DFT results

[r²SCANh] tetragonal Ru2USi2 (space group I4/mmm, #139): spin magnetic moment μS on the uranium atom = 2.40 μ_B; vs expt.: ordered moment = 0.03 μB (CeCu2Si2 type, for U)
[r²SCAN+rVV10] orthorhombic SnZnSbP (space group I212121, #24), at 300 K: frequency ω at which the normalized cumulative κL reaches 50% = 41 cm⁻¹, frequency ω at which the normalized cumulative κL reaches 90% = 76 cm⁻¹